We ran r2SCAN meta-GGA on Ca2CuF6 (P4_2/mnm, No. 136) and found that its Cu magnetic moment is 0.80 Bohr magnetons.

When Ba2Hg3Pd7O14 (C2/m, No. 12) is calculated with r2SCAN meta-GGA, the Ba 5d projected DOS at the Fermi level (states/eV per Ba atom) is 0.035, the Hg 5d projected DOS at the Fermi level (states/eV per Hg atom) is 0.005, the Pd 4d projected DOS at the Fermi level (states/eV per Pd atom) is 0.16 and the O 2p projected DOS at the Fermi level (states/eV per O atom) is 0.096.

When Rb2S3 (rubidium trisulfide) (Cmc2_1, No. 36) is calculated with r2SCAN meta-GGA (remark: signs depend on the cell's orientation), the d33 (SHG) is -34.9 pm/V, the d31 (SHG) is -28.0 pm/V and the d32 (SHG) is -3.50 pm/V.

When N at the O position (NO) in ordered Sn0.75Ge0.25O2 (Immm, No. 71) (Wyckoff site 4h, x = 0, y = 0.2, z = 0.5, growth conditions giving the lowest defect formation energy) is calculated with r2SCAN with HSE06 band edges, the charge-state +2 formation energy (E_F at the VB maximum) is 1.33 eV, the charge-state 0 formation energy (E_F at the VB maximum) is 2.63 eV and the charge-state -1 formation energy (E_F at the VB maximum) is 4.96 eV.

We ran HSE06 hybrid DFT on Sn on Zn's site next to interstitial H in wurtzite ZnO (P63mc) (remark: Sn_Zn–H_i(+3) is lower with its parts further apart) and found that its spin magnetic moment in the +3 charge state is 0 Bohr magnetons.

When Ca4SbBr5 (C2/m, No. 12) ([010] axis strained by +3%, remaining dimensions unchanged) is calculated with HSE06 hybrid DFT, the average nearest-neighbor distance is 2.986 Å, the shortest Br nearest-neighbour distance is 2.935 Å and the distance from bromine to the furthest atom in its first coordination sphere is 3.161 Å.

We ran r2SCAN meta-GGA on KNb4O5F (P4/mmm) and found that its real permittivity ε′ at 633 nm is 9.7 and its imaginary permittivity ε″ at 633 nm is 12.

We ran HSE06 hybrid DFT on YAl2S3 (P-3m1, No. 164) (remark: without LO-TO splitting) and found that its highest optical phonon frequency at Γ is 357 cm^-1.